Computed values

P42/mnm Ti2N(110) on C2/c Y2GeO5(20-1) / r2SCAN+rVV10 / shortest interatomic distance across the interface 1.87 Å / interface dipole 0.75 eV
Ca₃Cu [No. 62] / DFT-r2SCAN / nearest-neighbour Ca–Cu distance 2.92 Å
hexagonal-diamond germanium [No. 194], point defect B_Ge / DFT-HSE06 / acceptor ionization energy (0/-1) 0.02 eV / E_CBM - E(0/-1) 0.37 eV [lab value: Ge (Fd-3m): defect level above the valence band 0.0104 eV (for B, 300 K, acceptor); Ge (diamond, Fd-3m): defect level above the valence band 0.0104 eV (for B, acceptor)]
MgTc [No. 221] / DFT (LDA) / net magnetic moment μ 0.00 μ_B/atom
Ni₅B₂ [No. 15] / DFT-r2SCAN / net magnetic moment μ 0.00 μ_B/atom
La4TiO4Se4 [C2/m], electrons / r2SCAN+SOC (remark: The undoped crystal's own electrons and holes change the coefficient by 10 μV/K or more up to 10¹⁸ per cm³ at 600 K and up to 10¹⁹ at 900 K, and the second set's often at heavier doping and lower temperature too. Those values hang on the gap, and on giving electrons and holes the same relaxation time. r2SCAN usually makes a gap too narrow. HSE06 gives these bands a gap of 1.42 eV) / peak τ-scaled power factor σS²/τ at room temperature 15 ×10¹⁰ W/(m K² s)
Y₃Bi₂As [No. 139] / r2SCAN+rVV10 / ρλ product along the least favorable axis 92.9 ×10⁻¹⁶ Ω m²
NbRh2Pt [P4/mmm] / DFT-r2SCAN / real part of the dielectric constant at a wavelength of 633 nm 6.9 / ε_2 at 633 nm 43
CrFeAs [No. 216] / DFT-r2SCAN / orbital-resolved DOS at E_F for Cr 3d (eV⁻¹ per Cr atom) 0.38 / orbital-resolved DOS at E_F for Fe 3d (eV⁻¹ per Fe atom) 0.72 / orbital-resolved DOS at E_F for As 4s (eV⁻¹ per As atom) 0.014 / orbital-resolved DOS at E_F for As 4p (eV⁻¹ per As atom) 0.12
TlSnCl3 [R3c] / DFT-PBEsol / a-axis lattice constant 7.899 Å / length of lattice vector c 17.42 Å
Cu₂V₂O₇ (copper divanadate) [No. 12] / r2SCAN+SOC / orbital contribution to the Cu magnetic moment with spins oriented along [0.59 0 1] 0.030 Bohr magnetons / Cu orbital moment for magnetization along the b axis 0.030 Bohr magnetons
Ra2SrCaBr8 [C2/m] / DSH / computed band-gap energy 6.64 eV
Fm3̄m SrO (100) on a Pm3̄m BaSnO₃ (100) substrate / r2SCAN+rVV10 / work of separation W_sep 1.38 J/m² / shortest interatomic distance across the interface 2.22 Å / interface dipole -2.75 eV
Cu₃Nb₂O₈ [No. 2] / DFT-r2SCAN / E above hull 89 meV per atom / cohesive energy (E_coh) 5.46 eV per atom / D_calc 4.88 g/cm3
Ba₂PdAu₃Al₄ [No. 115] / DFT-r2SCAN / D(E_F) with spin-orbit interaction 0.54 per eV per atom
AgNiIrF₆ [No. 163] / r2SCAN+U / V_zz(Ag) -2.81 ×10²¹ V/m² / (V_xx − V_yy)/V_zz at the Ag site 0.00 / V_zz(Ni) 0.51 ×10²¹ V/m² / (V_xx − V_yy)/V_zz at the Ni site 0.00 / unsigned quadrupole coupling constant (QCC) of Ni 1.98 MHz / maximum nickel nuclear quadrupole resonance (NQR) frequency 0.992 MHz
Ba2Mn(OH)6 [P21/c] / r2SCAN+U / Δa/a_0 in percent at a ΔV/V_0 of 1% 0.34 / percentage b-axis strain at 1% volumetric strain 0.43 / percent expansion of the c axis for 1% volume expansion 0.23
CuMn₅Br₁₂ [No. 12] / r2SCAN+U+rVV10 / average atomic basin volume of copper from Bader analysis 11.7 Å^3 / average atomic basin volume of manganese from Bader analysis 12.1 Å^3 / average atomic basin volume of bromine from Bader analysis 33.5 Å^3
La₃CoGa₅ [No. 189] / DFT-r2SCAN / density of states at the Fermi energy 0.68 per eV per atom
BaGe(SO₄)₂ [No. 166] / DFT-r2SCAN / electron band mass 1.40 m_0
Sr₂Mg₂Ga [No. 15] / DFT-r2SCAN / bare plasma frequency ω_pl 2.53 eV / √⟨v_F²⟩ 3.60 ×10⁵ m/s / figure of merit ρ_0λ 30.0 ×10⁻¹⁶ Ω m² / plasma frequency along the direction where it is lowest 1.92 eV / highest plasma frequency ω_p in any direction 2.83 eV / ρλ along the most favorable axis 23.8 ×10⁻¹⁶ Ω m²
InGaZnO₄ (indium gallium zinc oxide) [No. 10], v_In–Sn_Ga, chemically ordered alloy / DFT-r2SCAN (remark: Sn_Ga–v_In(+2) can rearrange into a lower defect; the host may rearrange around Sn_Ga–v_In(+2); a lower state of Sn_Ga–v_In(+2) may be missing; the host may rearrange around Sn_Ga–v_In(+1); Sn_Ga–v_In can rearrange into a lower defect) / E(+2/+1) - E_VBM -0.11 eV
CaSc₃Pd₈ [No. 160] / DFT-r2SCAN / bare plasma frequency ω_pl 3.30 eV / √⟨v_F²⟩ 3.83 ×10⁵ m/s / figure of merit ρ_0λ 19.0 ×10⁻¹⁶ Ω m² / plasma frequency along the direction where it is lowest 3.27 eV / highest plasma frequency ω_p in any direction 3.37 eV / ρλ along the most favorable axis 18.5 ×10⁻¹⁶ Ω m²
BiSnBS₄ [No. 4] / r2SCAN+rVV10 and r2SCAN (remark: signs depend on the cell's orientation) / d34 -3.8 pC/N / d36 -1.0 pC/N
KTlSnSe₂ [No. 12] / r2SCAN+rVV10 / electron band mass 0.40 m_0
Ba₅Ge₂Te₂ [No. 64] / r2SCAN+rVV10 / electron effective mass m_n* (density of states) 2.3 m_0 / 300 K effective density of conduction-band states N_C 8.6e+19 per cm³ / CB1–CB2 separation 0.00 eV / effective hole mass 0.47 m_0 / density of states effective mass of holes 2.1 m_0 / valence-band effective DOS at room temperature 7.6e+19 per cm³
Sr2Sb2O2Te3 [C2/m], electrons / HSE06+SOC / thermopower at 900 K for a doping level of 1e+19 cm⁻³ -386 μV/K / thermopower at 900 K for a doping level of 1e+20 cm⁻³ -280 μV/K
MoRhPt [Imm2] / DFT-r2SCAN / orbital-resolved DOS at E_F for Mo 4d (eV⁻¹ per Mo atom) 0.75 / orbital-resolved DOS at E_F for Rh 4d (eV⁻¹ per Rh atom) 0.50 / orbital-resolved DOS at E_F for Pt 5d (eV⁻¹ per Pt atom) 0.30
HfNb₃Si₂C₆ [No. 156], constrained to the HfTi₃Si₂C₆ lattice / DFT-PBEsol / average DOS within approximately ±0.4 eV of the Fermi level 0.378 states/eV per atom
La₂NiO₄ [No. 71] / r2SCAN+U / D_calc 6.55 g/cm3 / energy relative to competing phases 88 meV per atom [lab value: La2NiO4 (Fmmm): density 7.02 g/cm³ (powder, 298 K, from literature cell parameters, X-ray density)]
(NH₄)₂Zn(H₂P₂O₇)₂·2H₂O [No. 2] / r2SCAN+rVV10 / electron effective mass m_n* (density of states) 0.50 m_0 / 300 K effective density of conduction-band states N_C 9e+18 per cm³ / CB1–CB2 separation 2.23 eV / effective hole mass 17 m_0 / density of states effective mass of holes 12 m_0 / valence-band effective DOS at room temperature 1e+21 per cm³
Ba2Y2O5 [C2/m], electrons / r2SCAN+SOC / thermopower at 600 K for a doping level of 1e+18 cm⁻³ -604 μV/K / thermopower at 600 K for a doping level of 1e+19 cm⁻³ -406 μV/K / thermopower at 600 K for a doping level of 1e+20 cm⁻³ -216 μV/K / thermopower at 600 K for a doping level of 1e+21 cm⁻³ -73 μV/K